Crystal	Space group	Case	Method	Result
LaIrSe	P4/nmm	-	r²SCAN	density 9.43 g/cm³; cohesive energy 5.64 eV/atom; states at Fermi level 0.429 per eV per atom
LaMg2Ga2	I4/mmm	-	r²SCAN	resistivity at 300 K of a square wire 8 nm wide in r2SCAN 46.8 μΩ cm
BaCaNb4O8	P21/m	temperature: 300	Boltzmann equation in r²SCAN	mean lattice thermal conductivity at 300 K by the Boltzmann equation in r2SCAN 17.47 W/(m K); lattice thermal conductivity in r2SCAN at 300 K in the worst direction 4.38 W/(m K); ratio of the lattice thermal conductivity in r2SCAN at 300 K in the best direction to that in the worst 5.6; mean width of the phonons, as a share of their frequency, in r2SCAN at 300 K 0.6 %; share of the lattice thermal conductivity that is tunnelling between modes at 300 K by the Boltzmann equation in r2SCAN 3 %
AuBi2Cl3S2	C2/m	-	vdW-DF3-opt2	density 6.77 g/cm³; energy above competing phases 67 meV/atom
As2NNa2Ti2	I4/mmm	-	r²SCAN+rVV10	density 4.11 g/cm³; energy above competing phases 48 meV/atom; cohesive energy 4.37 eV/atom; states at Fermi level 0.37 per eV per atom
TlLaHf2S6	P21/m	-	r²SCAN+rVV10	density 6.43 g/cm³; energy above competing phases 1 meV/atom; cohesive energy 5.66 eV/atom
GeNa2Se4Zn	I-42m	-	PET-OMAD, quasi-harmonic to first order (on a structure that the potential relaxed and DFT didn't)	mean linear thermal expansion at 300 K by a learned potential 29.0 10⁻⁶/K; mean Grüneisen parameter at 300 K by a learned potential 1.39; thermal expansion along a at 300 K by a learned potential 31.9 10⁻⁶/K; thermal expansion along b at 300 K by a learned potential 31.9 10⁻⁶/K; thermal expansion along c at 300 K by a learned potential 23.1 10⁻⁶/K
MnSb2Ti	P-3m1	-	r²SCAN+rVV10	largest atomic moment 3.89 μB; magnetisation 0.60 T; size of the spin polarisation at Fermi level 6 %; lead of parallel spins over the best other order 31 meV per magnetic atom
Si2S3	P-31m	-	HSE	theoretical band gap 3.65 eV
BiCrCs5O3	P21/m	-	r²SCAN	theoretical band gap 0.33 eV
hexagonal Ge2Sb2Te5	P-3m1	-	r²SCAN+D4	exfoliation energy 14.9 meV/Å²
FrCsSn2I6	Fm-3m	-	r²SCAN+rVV10	net moment 0.00 μB/atom
SSeSn	P3m1	two-dimensional structure, 3-layer	PBE+D3(BJ)	cleavage energy 0.35 J/m2
KBi	Imma	-	r²SCAN	width of the clear window above the lowest plasmon 0.00 eV; width of the hyperbolic range of photon energy 1.50 eV; chroma C* 2; lightness L* 79; redness a* -1; yellowness b* 2
MoW	Cmmm	-	GGA-PBE	volume 15.9 Å³/atom
Br2Cs3I4La	P21/c	-	r²SCAN+rVV10	theoretical least direct gap 3.80 eV